Simulation summary

[HSE06 + SOC] In₄GeSb₂Te in I4̄2m, no. 121, p-type carriers: highest power factor over relaxation time (with a coefficient of at least 100 microvolt per K, 600 K) = 14 ×10¹⁰ W/(m K² s), highest power factor over relaxation time (with a coefficient of at least 100 microvolt per K, 900 K) = 31 ×10¹⁰ W/(m K² s)
[HSE06 + SOC] BaZr₂F₁₀ in C2/c, no. 15, electron carriers: highest power factor over relaxation time (300 K) = 7.4 ×10¹⁰ W/(m K² s), highest power factor over relaxation time (600 K) = 12 ×10¹⁰ W/(m K² s), highest power factor over relaxation time (900 K) = 13 ×10¹⁰ W/(m K² s)
[PBEsol] Ba₄PdCuZn₂ in P6̄m2, no. 187: formation energy = -0.3 eV per atom
[HSE06] orthorhombic W₂C, W 4f7/2 core-level photoemission: binding energy from the Fermi level = 31.72 eV